LaMn₃Ga₄O₁₂ (lanthanum manganese gallium oxide) (space group Im-3, #204), T/K = 600 by r2SCAN+U => kL (no isotope scattering) 5.2 W/mK, lattice thermal conductivity at a crystallite size of 100 nm 3.5 W/mK, thermal diffusivity of the lattice 1.3 mm²/s, isochoric heat capacity Cv 3.76 MJ/(m³ K), heat-capacity-weighted relative anharmonic linewidth (% of phonon frequency) 4.0
Zn4B6O12Se (space group I-43m), at 600 K by r²SCAN => kL (no isotope scattering) 9.2 W/mK, isochoric heat capacity Cv 3.52 MJ/(m³ K), heat-capacity-weighted relative anharmonic linewidth (% of phonon frequency) 2.2, cubic-to-harmonic force ratio in percent at classical thermal displacements 17